Computed values

r2SCAN run on rubidium plutonium osmium oxide Rb2Pu3OsO12 (P-1), 189Os Mössbauer spectroscopy finished: δ(Os) relative to the ¹⁸⁹Ir source = -1.93 mm/s
r2SCAN run on europium manganese osmium phosphide EuMnOsP2 (I-4m2), 189Os Mössbauer spectroscopy finished: δ(Os) relative to the ¹⁸⁹Ir source = 0.23 mm/s